{"compound": "tetragonal LaTaO2F4", "space_group": "#87", "method": "r²SCAN+rVV10", "unit cell volume (Z = 8) [Å³]": 906.9}
{"compound": "C15 LaRu2", "method": "PBE", "unit cell volume (24 atoms) [Å³]": 459.2}
{"compound": "cubic Ta", "space_group": "#229", "method": "revPBE", "unit cell volume [Å³]": 37.00, "number of atoms in the cell": 2}
{"compound": "orthorhombic barium strontium nickel hydride BaSr3Ni2H8", "space_group": "#38", "method": "r²SCAN", "unit cell volume [Å³]": 421.5, "number of formula units Z": 2, "volume per atom [Å³]": 15.05}
{"compound": "rhombohedral gallium scandium indium nitride GaSc2In2N5", "space_group": "#160", "method": "PBE", "unit cell volume (hexagonal axes) [Å³]": 353.8, "number of formula units Z": 3}
{"compound": "CuBiS2", "space_group": "Fdd2", "method": "MACE-MPA-0 (machine-learned potential)", "unit cell volume [Å³]": 707.4, "number of atoms in the cell": 32}
{"compound": "orthorhombic Ba-Zn-Ga compound Ba4Zn3Ga", "space_group": "#25", "method": "r²SCAN", "unit cell volume (Z = 1) [Å³]": 276.6}
{"compound": "orthorhombic Mg-Ru-Ir-Sn compound MgRuIrSn", "space_group": "#44", "method": "r²SCAN+SOC", "unit cell volume (8 atoms) [Å³]": 124.3}
{"compound": "trigonal GeSe2", "space_group": "#164", "method": "LDA", "unit cell volume (3 atoms) [Å³]": 63.98, "volume per atom [Å³]": 21.33}
{"compound": "tetragonal Zr-Rh-Al compound ZrRhAl5", "space_group": "#123", "method": "r²SCAN", "unit cell volume [Å³]": 117.9, "number of formula units Z": 1}
{"compound": "fluorite-type SrCl2", "space_group": "#225", "method": "PBEsol", "unit cell volume (Z = 4) [Å³]": 329.9}
{"compound": "hexagonal cesium ruthenium oxide Cs2RuO3", "space_group": "#190", "method": "r²SCAN+rVV10", "unit cell volume [Å³]": 319.7, "number of formula units Z": 2, "volume per atom [Å³]": 26.64}
{"compound": "Mg3Zn5Te8", "space_group": "Pm", "method": "MACE-MPA-0+D3(BJ) (machine-learned potential)", "unit cell volume [Å³]": 482.6, "number of atoms in the cell": 16}
{"compound": "rock salt NaCl", "method": "PBE+D3", "unit cell volume [Å³]": 183.4, "number of formula units Z": 4, "volume per atom [Å³]": 22.92}
{"compound": "rhombohedral BPS3", "space_group": "#146", "method": "r²SCANh", "unit cell volume (hexagonal axes) [Å³]": 607.5, "number of atoms in the cell": 30, "volume per atom [Å³]": 20.25}
{"compound": "orthorhombic Mg-Rh-Ir compound Mg8RhIr2", "space_group": "#71", "method": "r²SCAN", "unit cell volume [Å³]": 385.0, "number of formula units Z": 2}